Calculations on cubic CsPbF3 (Pm-3m) with GGA-PBEsol yield a unit cell volume (Z = 1) of 110.9 Å³ and a volume per atom of 22.18 Å³.

Calculations on chalcopyrite ZnSiP2 with MS-B86bl yield a unit cell volume (16 atoms) of 306.2 Å³.

With r²SCAN+rVV10, we obtain for NaCa(BF4)3 (P312, trigonal) a unit cell volume (Z = 1) of 283.7 Å³ and a volume per atom of 16.69 Å³.

With r²SCAN+rVV10, we obtain for Pb2(SO4)F2 (C2/c, monoclinic) a unit cell volume of 512.6 Å³ and a number of formula units Z of 4.

Calculations on YSc2Pd3 (P4/mmm, tetragonal) with PET-OMat-S (machine-learned potential) yield a unit cell volume (6 atoms) of 116.2 Å³.

Calculations on FeCo7 (P4/mmm, tetragonal) with EAM (force field) yield a unit cell volume (Z = 1) of 89.71 Å³.

With GGA-PBEsol, we obtain for HgInGa4S8 (P-42m, tetragonal) a unit cell volume (14 atoms) of 318.3 Å³.

Calculations on 3R-CaGe2 (R-3m) with GGA-PBEsol yield a unit cell volume (hexagonal axes) of 211.8 Å³ and a number of formula units Z of 3.